Computed values

| compound | space group | theory | remark | result |
|---|---|---|---|---|
| BaFe₂Si₂N | I4/mmm, #139 | WC | another spin order may be lower | total magnetic moment 2.42 μB/formula unit |
| rutile manganese dioxide | - | r2SCAN+U | - | magnetic moment per formula unit 0.00 μB |
| calcium aluminum silicide Ca₂Al₃Si₄ | Cmc2₁, #36 | DFT-r2SCAN | - | net magnetic moment 0.00 μB per formula unit |
| scandium manganese phosphide ScMn₄P₂ | P4₂/mnm, #136 | DFT-r2SCAN | - | total spin moment 0.00 μB per formula unit |
| rubidium manganese iodide Rb₂MnI₄ | I4/mmm, #139 | PBEsol+SOC | - | total spin moment 0.00 μB/formula unit |
| RbFeF6 | R-3m | DFT-r2SCAN | another spin order may be lower | magnetic moment 3.00 μB/formula unit |
| RbTaTeO6 | P-31c | DFT-HSE06 | - | magnetic moment 0.00 μB per formula unit |
| cobalt aluminum carbide Co₈Al₃C | P422, #89 | DFT-PBEsol | another spin order may be lower | magnetic moment per formula unit 8.14 μB |